Sc8PtZn2 (C2/m) / r2SCAN meta-GGA / energy above the convex hull 62 meV per atom / atomisation energy per atom 4.10 eV/atom / DOS(EF) 0.85 per eV per atom / bare electronic specific heat coefficient γ 22.0 mJ/(mol K²) / D_calc 4.89 g/cc / ΔEf with SOC -0.384 eV/atom
In4Se3S2 (C2/m), element: In / a learned potential, harmonic, at constant volume, without any electrons' part, on a structure that the potential relaxed and DFT didn't / lattice specific heat Cv at 298 K (harmonic phonons, ML potential) 215.1 J/(mol K)
PdSn4 with Co on 1 of 4 Pd sites / r2SCAN meta-GGA / reaction volume change ΔV/V0 (elements → compound) -4.81 % / enthalpy of formation from the elements -0.190 eV/atom / reaction energy for formation from competing phases 0.00055 eV/atom
C3H4LiN7O (P-1) / r2SCAN+rVV10 / constant-volume heat capacity at 50 K 32 J/(mol K) / constant-volume heat capacity at 100 K 70 J/(mol K) / constant-volume heat capacity at 200 K 122 J/(mol K) / constant-volume heat capacity at 298 K 166 J/(mol K) / constant-volume heat capacity at 600 K 269 J/(mol K) / constant-volume heat capacity at 1000 K 330 J/(mol K)
Si0.577N0.423:H glass (48 at.% H, 2.353 g/cm3) / r2SCAN+rVV10 (remark: a learned potential made the glass; the glass is under strong stress) / vibrational entropy (300 K) 1.022 k_B per atom / zero-point energy per atom 169 meV per atom
Mg6RhIn2 (P-62m) / r2SCAN meta-GGA / energy above the convex hull 3 meV per atom / atomisation energy per atom 2.53 eV/atom / DOS(EF) 0.29 per eV per atom / bare electronic specific heat coefficient γ 6.21 mJ/(mol K²) / D_calc 4.27 g/cc
CuAgAu3 (C2/m) / r2SCAN meta-GGA / energy above the convex hull 55 meV per atom / atomisation energy per atom 3.41 eV/atom / DOS(EF) 0.29 per eV per atom / bare electronic specific heat coefficient γ 3.35 mJ/(mol K²) / D_calc 15.28 g/cc / ΔEf with SOC -0.011 eV/atom
ZnSe (zinc selenide) (R3m) / r2SCAN meta-GGA / vibrational entropy at 50 K 9.6 J/(mol K) / vibrational entropy at 100 K 26.6 J/(mol K) / vibrational entropy at 200 K 54.2 J/(mol K) / vibrational entropy at 298 K 72.6 J/(mol K) / vibrational entropy at 600 K 106.4 J/(mol K) / vibrational entropy at 1000 K 131.6 J/(mol K); vs lab value: ZnSe (α, F-43m): standard entropy 68.1 J/(mol K) (298.15 K, Knudsen effusion)
FeSi5 (I4/mcm), -3% biaxial strain in the (001) plane / PBEsol+DMFT / Sommerfeld constant 5.472 mJ/(mol K²)
CuAuTeSe3 (P2_1/m) / r2SCAN meta-GGA / energy above the convex hull 45 meV per atom / atomisation energy per atom 2.95 eV/atom / DOS(EF) 0.017 per eV per atom / bare electronic specific heat coefficient γ 0.24 mJ/(mol K²) / D_calc 7.06 g/cc / ΔEf with SOC -0.089 eV/atom
Ta4Mo, (001) film, about 8 Å thick ({100} on the underlying cubic axes) / PBEsol+DMFT / Sommerfeld constant 9.285 mJ/(mol K²)
ScRh4In3 (R-3m), +6.75% shear strain between [1-100] and [0001] / PBEsol+DMFT / Sommerfeld constant 11.736 mJ/(mol K²)